{"formula": "Sc1 Zr2", "sg": "Cmcm", "xc": "r2SCAN meta-GGA", "Sc 3d projected DOS at the Fermi level (states/eV per Sc atom)": 0.90, "Zr 4d projected DOS at the Fermi level (states/eV per Zr atom)": 0.87}
{"formula": "Al3 Ge2 Ir1 La3", "sg": "P-62m", "xc": "r2SCAN meta-GGA", "La 5d projected DOS at the Fermi level (states/eV per La atom)": 0.47, "La 4f projected DOS at the Fermi level (states/eV per La atom)": 0.045, "Ir 5d projected DOS at the Fermi level (states/eV per Ir atom)": 0.19, "Al 3p projected DOS at the Fermi level (states/eV per Al atom)": 0.14, "Ge 4s projected DOS at the Fermi level (states/eV per Ge atom)": 0.008, "Ge 4p projected DOS at the Fermi level (states/eV per Ge atom)": 0.071}
{"formula": "Al1 Nb1 Ta2", "sg": "P4/mmm", "xc": "r2SCAN meta-GGA", "Ta 5d projected DOS at the Fermi level (states/eV per Ta atom)": 0.64, "Nb 4d projected DOS at the Fermi level (states/eV per Nb atom)": 0.36, "Al 3p projected DOS at the Fermi level (states/eV per Al atom)": 0.074}
{"formula": "Ga1 Rh3 Sc4", "sg": "P4/mmm", "xc": "r2SCAN meta-GGA", "Sc 3d projected DOS at the Fermi level (states/eV per Sc atom)": 0.29, "Rh 4d projected DOS at the Fermi level (states/eV per Rh atom)": 0.28, "Ga 4s projected DOS at the Fermi level (states/eV per Ga atom)": 0.037, "Ga 4p projected DOS at the Fermi level (states/eV per Ga atom)": 0.25}
{"formula": "Ca2 Ga6 Mg1 Ni1", "sg": "P-3m1", "xc": "r2SCAN meta-GGA", "Ca 3d projected DOS at the Fermi level (states/eV per Ca atom)": 0.38, "Ni 3d projected DOS at the Fermi level (states/eV per Ni atom)": 0.38, "Ga 4s projected DOS at the Fermi level (states/eV per Ga atom)": 0.055, "Ga 4p projected DOS at the Fermi level (states/eV per Ga atom)": 0.34}
{"formula": "Ti3Ir", "sg": "Immm", "xc": "r2SCAN meta-GGA", "Ti 3d projected DOS at the Fermi level (states/eV per Ti atom)": 0.86, "Ir 5d projected DOS at the Fermi level (states/eV per Ir atom)": 0.18}
{"formula": "O6 Pt1 Sb1 Sr1", "sg": "P312", "xc": "r2SCAN meta-GGA", "Sr 4d projected DOS at the Fermi level (states/eV per Sr atom)": 0.053, "Pt 5d projected DOS at the Fermi level (states/eV per Pt atom)": 1.72, "Sb 5s projected DOS at the Fermi level (states/eV per Sb atom)": 0.015, "Sb 5p projected DOS at the Fermi level (states/eV per Sb atom)": 0.041, "O 2p projected DOS at the Fermi level (states/eV per O atom)": 0.52}
{"formula": "I4 Pu1 Sc1", "sg": "P2/m", "xc": "r²SCAN+rVV10", "Sc 3d projected DOS at the Fermi level (states/eV per Sc atom)": 0.70, "Pu 6d projected DOS at the Fermi level (states/eV per Pu atom)": 0.20, "Pu 5f projected DOS at the Fermi level (states/eV per Pu atom)": 1.09, "I 5p projected DOS at the Fermi level (states/eV per I atom)": 0.027}
{"formula": "Mg1 Sr3 Zn3", "sg": "Cmcm", "xc": "r2SCAN meta-GGA", "Sr 4d projected DOS at the Fermi level (states/eV per Sr atom)": 0.85, "Zn 3d projected DOS at the Fermi level (states/eV per Zn atom)": 0.005}
{"formula": "Al8 Au5 Si2 Y2", "sg": "Cmmm", "xc": "r2SCAN meta-GGA", "Y 4d projected DOS at the Fermi level (states/eV per Y atom)": 0.71, "Au 5d projected DOS at the Fermi level (states/eV per Au atom)": 0.061, "Al 3p projected DOS at the Fermi level (states/eV per Al atom)": 0.32, "Si 3p projected DOS at the Fermi level (states/eV per Si atom)": 0.20}
{"formula": "Li1 O5 S2 Ti2 Y2", "sg": "Immm", "xc": "r2SCAN meta-GGA", "Y 4d projected DOS at the Fermi level (states/eV per Y atom)": 0.054, "Ti 3d projected DOS at the Fermi level (states/eV per Ti atom)": 0.74, "O 2p projected DOS at the Fermi level (states/eV per O atom)": 0.024, "S 3p projected DOS at the Fermi level (states/eV per S atom)": 0.011}
{"formula": "Li1 N4 Ti3", "sg": "Cmmm", "xc": "r2SCAN meta-GGA", "Ti 3d projected DOS at the Fermi level (states/eV per Ti atom)": 0.38, "N 2p projected DOS at the Fermi level (states/eV per N atom)": 0.064}